Compound & Space group & Case & Functional & Surface formation energy [J m-2] \\
\hline
ZnSb2O6 & P42/mnm & (100) surface & r²SCAN & 1.33 \\